crystal & symmetry & case & theory & remark & result \\
\hline
2-manganese tetraphosphide & - & - & r²SCAN with spin–orbit coupling & - & valence spin splitting 0.00 meV; valence spin splitting coefficient α 0.00 eV Å; conduction spin splitting 0.00 meV; conduction spin splitting coefficient α 0.00 eV Å \\
Ca3Fe2TiO8 & P21 & - & r²SCAN+U shifted to the HSE06 gap & - & refractive index at long wavelengths 2.08; electronic permittivity 4.33; refractive index at 589 nm 2.16; birefringence at long wavelengths 0.020; birefringence at 589 nm 0.024; Abbe number 19 \\
Nd(IO$_{3}$)$_{3}$ (neodymium iodate) & P2$_{1}$/c, no. 14 & $\mathrm{N_{O}}$ defect, at (0.36, 0.09, 0.95) on a 4e lattice site & r²SCAN with HSE06 band edges & further charges may be stable & emission width at 300 K (electron capture at charge 0) 0.60 eV \\
LuScO$_{3}$ (lutetium scandate) & P6$_{3}$/mmc, no. 194 & - & r2SCAN & - & volume 13 Å³ per atom \\
Ca$_{2}$Au$_{3}$Sn & Pmm2, no. 25 & - & r2SCAN & - & reflectance (450 nm) 52 %; reflectance (550 nm) 47 %; reflectance (633 nm) 47 %; reflectance (650 nm) 48 % \\
Ca$_{2}$W$_{3}$O$_{8}$ & Cm, no. 8 & - & r²SCAN+U & - & nearest neighbours (W–O) 1.99 Å; nearest neighbours (Ca–O) 2.20 Å \\
MnNi$_{5}$ & P$\bar{6}$m2, no. 187 & - & HSE06 & - & density of states within about 0.2 eV of the Fermi level 0.356 states/eV per atom; spin polarisation near the Fermi level -33.85 %; largest spin moment on one atom 4.066 μB \\
Zr$_{3}$S$_{4}$Te$_{2}$ & P3m1, no. 156 & under biaxial strain of -3% in the (0001) plane & r²SCAN+D3(BJ) & - & volume 24 Å³ per atom \\
(211) MgAg$_{2}$Sn surface & Fm$\bar{3}$m, no. 225 & - & r2SCAN & - & surface energy 0.5 J/m² \\
LaAg2F11 & Ibam & - & r2SCAN & - & energy above hull 85 meV/atom; cohesive energy 3.26 eV/atom; density 4.10 g/cm³ \\
Ta$_{3}$Pt$_{4}$C & P4/nmm, no. 129 & - & r2SCAN & - & net magnetic moment 0.0 μB per atom \\
Tutton salt Rb$_{2}$Mn(SO$_{4}$)$_{2}$·6H$_{2}$O & - & - & r²SCAN+U & - & isochoric specific heat at 298 K 0.793 J/(g K) \\